Computed values

r²SCAN run on La3Ni7B2 in R-3m finished: total spin moment = 0.00 μB per formula unit
r2SCAN+rVV10 run on TlHg3Cd3GeAs3Se12 in R3, No. 146 finished: total spin moment = 0.00 μB per formula unit
r²SCAN run on TaWOs4Al2 in P4/mmm finished: total spin moment = 0.00 μB per formula unit
PBE+U run on CsVI3 in P6_3/mmc, No. 194 finished: total spin moment = 0.00 μB per formula unit
r²SCAN run on Sc3B5Sb in P-3m1 finished: total spin moment = 0.00 μB per formula unit
r2SCAN+rVV10 run on Na3BN2 in P4_2/mnm, No. 136 finished: total spin moment = 0.00 μB per formula unit
SCAN run on Fe2CoPdNi4 in Pmmm, No. 47 (remark: another spin order may be lower) finished: total spin moment = 11.21 μB per formula unit
r²SCAN run on LiNbB4 in C2/m, No. 12 finished: total spin moment = 0.00 μB per formula unit
r²SCAN run on sodium strontium orthoborate in P2_1/c, No. 14 finished: total spin moment = 0.00 μB per formula unit
r²SCAN run on Mn3Nb8O16 in Pmna, No. 53 finished: total spin moment = 13.58 μB per formula unit
r2SCAN+U run on SrCaCo(PO4)2 in P-1, No. 2 finished: total spin moment = 0.00 μB per formula unit
r2SCAN+U run on Na2NiIO6 in C2/c, No. 15 (remark: the magnetic order is undecided) finished: total spin moment = 1.0 μB per formula unit
TM run on Fe3Co2PdNi6 in Pmm2, No. 25 (remark: another spin order may be lower) finished: total spin moment = 15.77 μB per formula unit
r2SCAN+rVV10 run on CsWMoO6F in P1, No. 1 finished: total spin moment = 0.00 μB per formula unit
r²SCAN run on CeGe7O16 in P1, No. 1 finished: total spin moment = 0.00 μB per formula unit
r²SCAN run on MgVReO7 in P21 finished: total spin moment = 0.00 μB per formula unit
r²SCAN run on KCuZr2S4 in R-3m, No. 166 finished: total spin moment = 0.00 μB per formula unit
r²SCAN run on K6MgO4 in P63mc finished: total spin moment = 0.00 μB per formula unit
SCAN run on Co2GeSi in P2_1/m, No. 11 (remark: another spin order may be lower) finished: total spin moment = 1.00 μB per formula unit
r2SCAN+D4 run on SbBr3Cl2 in P63/mmc finished: total spin moment = 0.00 μB per formula unit
r²SCAN run on LaNi3B4O12 in R32, No. 155 (remark: another spin order may be lower) finished: total spin moment = 3.0 μB per formula unit
r2SCAN+rVV10 run on Al3O4Cl in R-3, No. 148 finished: total spin moment = 0.00 μB per formula unit
PBEsol run on Mo3PdSe8 in R-3, No. 148 (remark: another spin order may be lower) finished: total spin moment = 3.58 μB per formula unit
r2SCAN+rVV10 run on PbLa2Br2 in R-3m, No. 166 finished: total spin moment = 0.00 μB per formula unit
HSE06 run on NdZnAsO in P4/nmm (remark: 4f moments left out) finished: total spin moment = 0.00 μB per formula unit
r²SCAN run on LiLuMo2O8 in I-4 finished: total spin moment = 0.00 μB per formula unit
r2SCAN+rVV10 run on Cs2GaPaSe5 in C2/m, No. 12 finished: total spin moment = 0.00 μB per formula unit
PBEsol run on ZrCo2P2 in I4/mmm (remark: other calculations of this phase find no net moment) finished: total spin moment = 0.98 μB per formula unit
r²SCAN run on NiAg5Al2 in P4/mmm, No. 123 finished: total spin moment = 0.00 μB per formula unit
LDA run on TiCu in C2/m finished: total spin moment = 0.00 μB per formula unit
r²SCAN run on tungsten dinitride in Fd-3m, No. 227 finished: total spin moment = 0.00 μB per formula unit
r2SCAN+rVV10 run on MgTiTe in I4/mmm, No. 139 finished: total spin moment = 0.00 μB per formula unit